First-principles data

Within DFT-r2SCAN, AgGdSn (space group P63mc) is found to have a states at Fermi level with spin-orbit coupling of 0.12 per eV per atom.

C2SnZnZr4 (space group P-6m2) was studied in DFT-r2SCAN, where its states at Fermi level with spin-orbit coupling equals 0.48 per eV per atom.

IrPd2Y3 (space group Cmmm) was studied in DFT-r2SCAN, where its states at Fermi level with spin-orbit coupling equals 0.53 per eV per atom.

Within DFT-r2SCAN, IrPdSb (space group P4/nmm) is found to have a states at Fermi level with spin-orbit coupling of 0.20 per eV per atom.

Within r2SCAN+rVV10, Te4Y5Zn (space group I4/m) is found to have a states at Fermi level with spin-orbit coupling of 0.33 per eV per atom.

Zr2GaBi3 (space group P-4m2) was studied in DFT-r2SCAN, where its states at Fermi level with spin-orbit coupling equals 0.32 per eV per atom.

Hf4BiAsP2 (space group P-6m2) was studied in DFT-r2SCAN, where its states at Fermi level with spin-orbit coupling equals 0.19 per eV per atom.

CuNi15Sb4 (space group P4/mmm) was studied in DFT-r2SCAN, where its states at Fermi level with spin-orbit coupling equals 0.53 per eV per atom.

Within DFT-r2SCAN, B2CeIr3 (space group P6/mmm) is found to have a states at Fermi level with spin-orbit coupling of 0.40 per eV per atom.

Within DFT-r2SCAN, Li3Pa2RhSe6 (space group C2/m) is found to have a states at Fermi level with spin-orbit coupling of 0.37 per eV per atom.

Within DFT-r2SCAN, Ca2Pt3Si (space group P63/mmc) is found to have a states at Fermi level with spin-orbit coupling of 0.47 per eV per atom and a cohesive energy with spin-orbit coupling of 5.05 eV/atom.

Within DFT-r2SCAN, RhTa3Ti2 (space group C2/m) is found to have a states at Fermi level with spin-orbit coupling of 0.96 per eV per atom and a cohesive energy with spin-orbit coupling of 6.43 eV/atom.